Simulation summary

crystal  symmetry  method  result
La₄Ag₂MgGa  R3̄m  r2SCAN  conventional cell volume (hexagonal axes, Z = 3) 684.8 Å³
Li₃PS₂Se₂  Fmm2  PET-OMAD-S (machine-learned potential)  conventional cell volume 662.4 Å³; number of formula units Z 4